First-principles data

orthorhombic SnSe (Pnma, no. 62), Se$_\text{Sn}$ defect, at the chemical potential limit most favorable to the defect
functional: r²SCAN+rVV10 with HSE06 band edges
remark: further charges may be stable
E$_{form}$ at the VBM (q = 0): 1.66 eV

Sm$_{2}$GaTe (R$\bar{3}$m, no. 166)
functional: r2SCAN
volumetric mass density: 7.09 g/cm³
energy relative to the most stable decomposition products: 76 meV/atom
DOS at E$_{F}$: 0.46 per eV per atom

Li$_{2}$ZrTeO$_{6}$ (R3, no. 146), p-type conduction
functional: HSE06 with spin–orbit coupling
thermopower at 600 K for a doping level of 1e+18 cm⁻³: 850 uV/K
thermopower at 600 K for a doping level of 1e+19 cm⁻³: 652 uV/K
thermopower at 600 K for a doping level of 1e+20 cm⁻³: 454 uV/K
thermopower at 600 K for a doping level of 1e+21 cm⁻³: 258 uV/K

PbMoSe$_{3}$Te (Pm, no. 6)
functional: r2SCAN
DOS within ~0.2 eV of E$_{F}$: 0.595 states/eV per atom

BaLaSb (I4/mmm, no. 139)
functional: r²SCAN+rVV10
V/N: 38 Å³ per atom

Zr$_{2}$Cu$_{2}$Zn$_{15}$ (R$\bar{3}$m, no. 166)
functional: r2SCAN
enthalpy of formation: -0.2 eV per atom

Pt$_{7}$Ni$_{2}$ (P$\bar{3}$1m, no. 162), biaxially strained by +2.4% in the (11$\bar{2}$0) plane
functional: HSE12s
net spin moment: 0.6 μ_B/atom

PrSmBr$_{5}$ (P2$_{1}$/m, no. 11)
functional: HSE06
remark: 4f levels left out
calculated VBM–CBM gap: 0.9 eV

Pr$_{2}$Ni$_{2}$In (P4/mbm, no. 127)
functional: r2SCAN
ρλ along the worst axis: 19.6 ×10⁻¹⁶ Ω m²

Cs$_{3}$EuF$_{7}$ (Cm, no. 8)
functional: r2SCAN
F 2p orbital occupancy per atom: 5.6
occupied F 2p band center relative to the valence band maximum: -1.21 eV

Si$_{4}$Ge$_{3}$C (P$\bar{4}$3m, no. 215)
functional: PBEsol
DOS within ~0.4 eV of E$_{F}$: 0.123 states/eV per atom
mixing enthalpy with respect to F$\bar{4}$3m SiC and F$\bar{4}$3m SiGe: 257.4 meV/atom

CaLa$_{2}$HfO$_{6}$ (P2$_{1}$/c, no. 14)
functional: r2SCAN
high-frequency dielectric constant: 4.24
lattice contribution to the static dielectric constant: 25.5
refractive index n: 2.06
birefringence δ: 0.058
R (below E$_{g}$): 0.120
electronic dipole polarizability: 18.0 Å³ per formula unit

SrRh2Sb2 (C2/m)
functional: r2SCAN
EFG V$_{zz}$ (Sr): -5.92 ×10²¹ V/m²
Sr-site field-gradient asymmetry parameter: 0.59
Sr quadrupolar coupling constant C$_{Q}$ (absolute value): 43.6 MHz
frequency of the uppermost Sr NQR line: 7.06 MHz
EFG V$_{zz}$ (Rh): 3.75 ×10²¹ V/m²
Rh-site field-gradient asymmetry parameter: 0.59

Bi$_{4}$Fe$_{3}$ScO$_{12}$ (C2, no. 5), gap: HSE06, wavelength: 248, period: 100, width: 30, height: 150
functional: Meep, on r²SCAN with the gap of HSE06
WGP extinction ratio at 248 nm: 18.9 dB
WGP transmission T (λ = 248 nm): 50 %

LaRhCu (Pnma, no. 62)
functional: revTPSS
net spin moment: 0.0 μ_B/atom

C$_{11}$H$_{10}$N$_{2}$O$_{2}$ (Cc, no. 9)
functional: r²SCAN+rVV10 shifted to the HSE06 gap
n (λ = 589 nm, E at 45° to c): 1.70
real part of the refractive index at 589 nm with the electric field 13° off the a axis: 1.80
n$_{b}$(589 nm): 1.85

epsilon-In$_{2}$S$_{3}$
functional: r2SCAN
electron effective mass: 0.11 m₀

TbCrTeO$_{6}$ (P$\bar{3}$1c, no. 163)
functional: r²SCAN+U
absolute local spin moment on Cr with SOC included and 4f moments omitted: 2.42 μB

CuGaTiTe$_{3}$ (P2$_{1}$/m, no. 11)
functional: HSE06
calculated lowest direct bandgap: 0.19 eV
bandgap calculated with spin–orbit coupling (SOC): 0.11 eV
calculated smallest direct gap including spin–orbit coupling (SOC): 0.14 eV

Zn$_{11}$GaSn (C2/m, no. 12)
functional: r2SCAN
Sn 5s orbital occupancy per atom: 1.9
Sn 5s-band center vs. E$_{F}$ (occupied states): -6.80 eV
Sn 5p orbital occupancy per atom: 3.0
Sn 5p-band center vs. E$_{F}$ (occupied states): -3.78 eV

K$_{3}$Dy$_{2}$HoSe$_{6}$ (C2/m, no. 12)
functional: r²SCAN+rVV10
hole mass along the b-axis: 0.49 m₀
a-axis hole effective mass: 0.49 m₀
m$_{h}$* (⊥ ab plane): 3.0 m₀

SrMo$_{3}$O$_{6}$(PO$_{4}$)$_{2}$ (P2$_{1}$/m, no. 11)
functional: r²SCAN+U
average Sr Bader charge: 1.73 e
average Mo Bader charge: 2.74 e
average P Bader charge: 3.90 e
average O Bader charge: -1.27 e

FeAl$_{2}$O$_{4}$ (I4$_{1}$/amd, no. 141)
functional: r²SCAN+U
bulk elastic modulus: 206 GPa
observed: FeAl2O4 (spinel, Fd-3m): bulk modulus = 210.3 GPa (298 K, adiabatic, ultrasonic pulse)

Na4Ce3NdS8 (R-3m)
functional: r2SCAN
V/N: 25 Å³ per atom